First-principles data

Calculations on Y2RuCu in P4/mmm with r²SCAN yield a hyperbolic bandwidth of 0.00 eV and a mean interband ε″ (800–2500 nm) of 23.
Calculations on B1 Co4 Y1 in #191 with r²SCAN yield a hyperbolic bandwidth of 0.00 eV and a mean interband ε″ (800–2500 nm) of 46.
Calculations on Ag3 Ba1 Ca1 in #63 with r²SCAN yield a hyperbolic bandwidth of 0.00 eV and a mean interband ε″ (800–2500 nm) of 28.
With r²SCAN, we obtain for Mg2Pt3Al in Cmmm a hyperbolic bandwidth of 0.00 eV and a mean interband ε″ (800–2500 nm) of 23.
Calculations on Rh1 Sb2 Sr1 in #63 with r²SCAN+rVV10 yield a hyperbolic bandwidth of 0.00 eV and a mean interband ε″ (800–2500 nm) of 27.
Calculations on Ag1 Sc2 Zn6 in #191 with r²SCAN yield a hyperbolic bandwidth of 0.00 eV and a mean interband ε″ (800–2500 nm) of 45.
Calculations on Mg2 Rh2 Sc1 in #65 with r²SCAN yield a hyperbolic bandwidth of 0.00 eV and a mean interband ε″ (800–2500 nm) of 38.
With r²SCAN, we obtain for Hf1 Ti1 Zn1 Zr1 in #99 a hyperbolic bandwidth of 0.00 eV and a mean interband ε″ (800–2500 nm) of 39.
With r²SCAN, we obtain for As2 Rh1 Sc6 in #189 a hyperbolic bandwidth of 0.00 eV and a mean interband ε″ (800–2500 nm) of 33.
With r²SCAN+rVV10, we obtain for Al1 Sr3 Zn1 in #63 a hyperbolic bandwidth of 0.00 eV and a mean interband ε″ (800–2500 nm) of 33.
Calculations on Ba1 Pd2 Zn2 in #70 with r²SCAN yield a hyperbolic bandwidth of 0.00 eV and a mean interband ε″ (800–2500 nm) of 26.
With r²SCAN, we obtain for Al11 Ca1 in #141 a hyperbolic bandwidth of 0.00 eV and a mean interband ε″ (800–2500 nm) of 102.
Calculations on Mg4Ga5 in C2/m with r²SCAN yield a hyperbolic bandwidth of 0.00 eV and a mean interband ε″ (800–2500 nm) of 63.
Calculations on Al8 Pt3 Y3 in #12 with r²SCAN yield a hyperbolic bandwidth of 0.00 eV and a mean interband ε″ (800–2500 nm) of 39.
Calculations on Ba1 Sr5 Zn6 in #65 with r²SCAN yield a hyperbolic bandwidth of 0.00 eV and a mean interband ε″ (800–2500 nm) of 28.
With r²SCAN, we obtain for Mg2 Sb1 Se1 in #166 a hyperbolic bandwidth of 0.84 eV and a mean interband ε″ (800–2500 nm) of 3.1.
Calculations on Al8 La1 Mg3 in #156 with r²SCAN yield a hyperbolic bandwidth of 0.00 eV and a mean interband ε″ (800–2500 nm) of 91.
Calculations on Ag3 Au3 Mg10 in #189 with r²SCAN yield a hyperbolic bandwidth of 0.00 eV and a mean interband ε″ (800–2500 nm) of 70.
Calculations on Al4 Co1 U1 in #189 with r²SCAN yield a hyperbolic bandwidth of 0.00 eV and a mean interband ε″ (800–2500 nm) of 53.
With r²SCAN, we obtain for Au1 Ge3 Pt1 in #12 a hyperbolic bandwidth of 0.00 eV and a mean interband ε″ (800–2500 nm) of 48.
With r²SCAN+rVV10, we obtain for Sb1 Sc1 Te1 Y1 in #160 a hyperbolic bandwidth of 0.09 eV and a mean interband ε″ (800–2500 nm) of 12.
Calculations on Al1 Zn5 in #38 with r²SCAN yield a hyperbolic bandwidth of 0.00 eV and a mean interband ε″ (800–2500 nm) of 45.
Calculations on La8As3PSe4 in R-3m with r²SCAN+rVV10 yield a hyperbolic bandwidth of 0.00 eV and a mean interband ε″ (800–2500 nm) of 1.0.
With r²SCAN, we obtain for Pd4 Sc1 Sn2 Y1 in #166 a hyperbolic bandwidth of 0.00 eV and a mean interband ε″ (800–2500 nm) of 27.
Calculations on Pd4 Sc3 Sn1 in #123 with r²SCAN yield a hyperbolic bandwidth of 0.00 eV and a mean interband ε″ (800–2500 nm) of 34.
With r²SCAN, we obtain for Rh1 Ta3 Ti2 in #12 a hyperbolic bandwidth of 0.00 eV and a mean interband ε″ (800–2500 nm) of 54.
Calculations on Ag5 Ca2 Mg1 in #139 with r²SCAN yield a hyperbolic bandwidth of 0.00 eV and a mean interband ε″ (800–2500 nm) of 33.
Calculations on Hf6AlP2 in P-62m with r²SCAN yield a hyperbolic bandwidth of 0.00 eV and a mean interband ε″ (800–2500 nm) of 30.
With r²SCAN, we obtain for Ni2 Sn1 Tm2 in #127 a hyperbolic bandwidth of 0.00 eV and a mean interband ε″ (800–2500 nm) of 38.
Calculations on ordered Hf0.5Zr0.375Ti0.125 in #25 with r²SCAN yield a hyperbolic bandwidth of 0.00 eV and a mean interband ε″ (800–2500 nm) of 41.
With r²SCAN, we obtain for Ni2CuZn in P4/mmm a hyperbolic bandwidth of 0.00 eV and a mean interband ε″ (800–2500 nm) of 29.
Calculations on Ba2PtGe in R3m with r²SCAN+rVV10 yield a hyperbolic bandwidth of 0.00 eV and a mean interband ε″ (800–2500 nm) of 25.